Computed values

Crystal; Symmetry; Theory; Remark; Total spin moment per formula unit [μB]
Fe6SnPb5; Imm2; r²SCAN; another spin order may be lower; 15.83
BaIn2O4; P63; r²SCAN; -; 0.00
La2FeO4; I4/mmm; PBEsol+SOC; other calculations of this phase find no net moment; 2.86
SrTiF6; R-3m; PBEsol; -; 0.00